First-principles data

We ran r2SCAN+rVV10 on SnV4Te8 [F-43m] and found that its main component Vzz of the EFG tensor at V is -2.93 ×10²¹ V/m², its (Vxx − Vyy)/Vzz at the V site is 0.77, its magnitude of CQ(V) is 3.68 MHz and its highest V NQR frequency is 0.738 MHz.